Be4K10O9 in P-1; r2SCAN; cell volume V: 371.2 Å³; number of atoms in the cell: 23
Al4Cu2Rh in Cmmm; r2SCAN; unit cell volume: 199.5 Å³; number of atoms in the cell: 14; volume per atom: 14.25 Å³